{"compound": "In2Si2O7", "space_group": "No. 12", "method": "PET-OMat-S (machine-learned potential)", "cell volume [Å³]": 273.2, "number of atoms in the cell": 22}
{"compound": "HfTi4Se10", "space_group": "P-3m1", "method": "PBE+D3(BJ)", "cell volume [Å³]": 318.1, "number of formula units Z": 1}
{"compound": "CrCo8", "space_group": "No. 139", "method": "r²SCAN", "remark": "doubtful: the cell isn't fully relaxed", "cell volume [Å³]": 196.4, "number of atoms in the cell": 18, "volume per atom [Å³]": 10.91}
{"compound": "Hf3Zr3FeSb2", "space_group": "No. 189", "method": "r2SCAN+rVV10", "cell volume [Å³]": 186.1, "number of atoms in the cell": 9, "volume per atom [Å³]": 20.67}